Calculated properties

Formula	Space group	Functional	Result
CoCu₂AgF₈	P1	r²SCAN+U+rVV10	log moment slope with log volume -0.04; hydrostatic bulk modulus 61.6 GPa
Fe₂HfSc	Fm-3m	r²SCAN	log moment slope with log volume 1.91; hydrostatic bulk modulus 103 GPa
AlInMn₄C₂	P-6m2	r²SCAN	log moment slope with log volume 0.69; hydrostatic bulk modulus 141 GPa
Pt₃CoV₂	Cmmm	r²SCAN	log moment slope with log volume 1.65; hydrostatic bulk modulus 215 GPa
CoFe₃W₂	P6₃/mmc	r²SCAN	log moment slope with log volume 1.20; hydrostatic bulk modulus 230 GPa
Ni3Mn2Cr(PO4)6	P1	r²SCAN+U	log moment slope with log volume 1.22
Mn11Si5	Pm-3m	r²SCAN	log moment slope with log volume 1.50; hydrostatic bulk modulus 213 GPa
RuY₃Sr	P6₃/mmc	r²SCAN	log moment slope with log volume 0.00; hydrostatic bulk modulus 32.4 GPa
GaCr₅	Cmmm	r²SCAN	log moment slope with log volume 1.43; hydrostatic bulk modulus 110 GPa
Cr₃NbP₆O₂₄	R3	r²SCAN+U	log moment slope with log volume 1.12; hydrostatic bulk modulus 57.1 GPa
Ti3MoGa2	P4/mmm	r²SCAN	log moment slope with log volume 10.3; hydrostatic bulk modulus 139 GPa
Pt₆VSc	P4/mmm	r²SCAN	log moment slope with log volume 1.66; hydrostatic bulk modulus 236 GPa
IrCo₂Zr₃	Cmmm	r²SCAN	log moment slope with log volume 1.47; hydrostatic bulk modulus 157 GPa
Pt₆FeTi	P4/mmm	r²SCAN	log moment slope with log volume 0.25; hydrostatic bulk modulus 254 GPa
Sr2RhHfO6	Fm-3m	r²SCAN	log moment slope with log volume 0.12; hydrostatic bulk modulus 181 GPa
In₃Pd₁₂Mn	P4/mmm	r²SCAN	log moment slope with log volume 0.37; hydrostatic bulk modulus 161 GPa
InFe₄Y₄	C2/m	r²SCAN	log moment slope with log volume 0.96; hydrostatic bulk modulus 63.0 GPa
MnCuSrS₃	P2₁/m	r²SCAN	log moment slope with log volume 0.44; hydrostatic bulk modulus 52.3 GPa
AlAuTi₂	P4/mmm	r²SCAN	log moment slope with log volume 0.33; hydrostatic bulk modulus 137 GPa
KFrN₄	I4₁/amd	r²SCAN	log moment slope with log volume 0.76; hydrostatic bulk modulus 19.3 GPa
ZrTi2GaN	P4/mmm	r²SCAN	log moment slope with log volume 4.06; hydrostatic bulk modulus 161 GPa
GaZnSr₂N	P2₁/m	r²SCAN	log moment slope with log volume 0.14; hydrostatic bulk modulus 42.3 GPa
InVO2	C2/m	r²SCAN+U	log moment slope with log volume 0.27; hydrostatic bulk modulus 135 GPa
AlCo₆Ge	P4/mmm	r²SCAN	log moment slope with log volume 0.79; hydrostatic bulk modulus 191 GPa
ZnFeMn₂C	P4/mmm	r²SCAN	log moment slope with log volume 0.89; hydrostatic bulk modulus 133 GPa
Ti5In2Al	I4/mmm	r²SCAN	log moment slope with log volume 2.47; hydrostatic bulk modulus 104 GPa
Sn₂ZnLa₆	P-62m	r²SCAN	log moment slope with log volume 1.68; hydrostatic bulk modulus 44.7 GPa
Fe3ZnC	R-3m	r²SCAN	log moment slope with log volume 0.86; hydrostatic bulk modulus 160 GPa
Sc2FeSnSi	C2/m	r²SCAN	log moment slope with log volume 1.53; hydrostatic bulk modulus 92.9 GPa
ScBaGe	P4/nmm	r²SCAN	log moment slope with log volume 1.05; hydrostatic bulk modulus 37.9 GPa
Ni₃MnY₂Ge₄	P-4m2	r²SCAN	log moment slope with log volume 0.75; hydrostatic bulk modulus 119 GPa
PdCoGe₂	Pmc2₁	r²SCAN	log moment slope with log volume 7.83; hydrostatic bulk modulus 137 GPa